According to PET-OMAD-S (machine-learned potential), ZrHfSi2 [Pmmm] has a unit-cell volume (4 atoms) of 69.27 Å³ and a volume per atom of 17.32 Å³.
According to r2SCAN+rVV10, AgPt$_{2}$Y$_{2}$ [Immm] has a unit-cell volume of 209.7 Å³ and a number of formula units Z of 2.